Computed values

In₅N₂Sb₃ (Immm) by PBEsol (remark: doubtful: the cells may differ in a second way, such as a distortion that only some of them made, so their differences needn't come from the stated change) -> volume of the conventional unit cell 433.2 Å³, number of formula units Z 2
Sn₈RhCa₄ (Pmm2) by r2SCAN -> volume of the conventional unit cell 346.6 Å³, number of formula units Z 1
KAsF6 (R-3m) by PBEsol -> volume of the conventional unit cell (hexagonal axes) 346.6 Å³, number of atoms in the cell 24
Pb3SnO (Pm-3m) by MACE-MPA-0 (machine-learned potential) -> volume of the conventional unit cell 130.4 Å³, number of atoms in the cell 5
α-PbO2-type germanium oxide by PBEsol -> volume of the conventional unit cell 110.8 Å³, number of formula units Z 4, volume per atom 9.236 Å³
ThTeF₂ (Pmmn) by r2SCAN -> volume of the conventional unit cell (8 atoms) 156.1 Å³, volume per atom 19.51 Å³
Al₃NAs₂ (P3m1) by SCAN -> volume of the conventional unit cell 109.6 Å³, number of formula units Z 1
PbCdPAs (R3m) by r2SCAN -> volume of the conventional unit cell (hexagonal axes) 342.1 Å³, number of formula units Z 3
In₂Au (I4/mcm) by r2SCAN -> volume of the conventional unit cell 266.4 Å³, number of formula units Z 4, volume per atom 22.20 Å³
CuLiSb₂S₄ (P2₁/m) by r²SCAN+rVV10 -> volume of the conventional unit cell 339.2 Å³, number of atoms in the cell 16, volume per atom 21.20 Å³
AuFeSrP (P4/nmm) by r2SCAN -> volume of the conventional unit cell 164.1 Å³, number of formula units Z 2
MoWTa (Fmm2) by PET-OMAD-S (machine-learned potential) -> volume of the conventional unit cell 193.7 Å³, number of atoms in the cell 12, volume per atom 16.14 Å³
Sn₃Cu₄Au (Pmm2) by PBEsol -> volume of the conventional unit cell 141.5 Å³, number of atoms in the cell 8
TaAu2 (P6/mmm) by r2SCAN -> volume of the conventional unit cell (Z = 1) 51.30 Å³, volume per atom 17.10 Å³
A15 V3Au (Pm-3n) by PET-OMat-S (machine-learned potential) -> volume of the conventional unit cell 115.7 Å³, number of atoms in the cell 8
Al₂In₂AsSb₃ (P3m1) by PET-OMAD-S (machine-learned potential) -> volume of the conventional unit cell 241.0 Å³, number of formula units Z 1